First-principles data

Within DFT-r2SCAN, ZrGe2O6 in C2/c, monoclinic is found to have a volume of the unit cell (Z = 4) of 511.6 Å³ and a volume per atom of 14.21 Å³. CdCo2P2 in I4/mmm, tetragonal was studied in DFT-HSE06, where its volume of the unit cell equals 128.8 Å³, its number of formula units Z equals 2 and its volume per atom equals 12.88 Å³. Within DFT-PBEsol, beta′-AgZn is found to have a volume of the unit cell of 30.17 Å³ and a number of formula units Z of 1. MoSe2 in P-6m2 was studied in rVV10, where its volume of the unit cell (3 atoms) equals 69.20 Å³ and its volume per atom equals 23.07 Å³. Within vdW-DF-cx, LaCuOS in P4/nmm, tetragonal is found to have a volume of the unit cell of 130.7 Å³, a number of formula units Z of 2 and a volume per atom of 16.34 Å³. YPd5Se in P4/mmm, tetragonal was studied in revTPSS, where its volume of the unit cell (7 atoms) equals 118.3 Å³ and its volume per atom equals 16.90 Å³. CdSnO3 in P2_1/m, monoclinic was studied in DFT-r2SCAN, where its volume of the unit cell (10 atoms) equals 149.9 Å³. orthorhombic perovskite LaInO3 was studied in DFT-HSE06, where its volume of the unit cell (Z = 4) equals 279.8 Å³.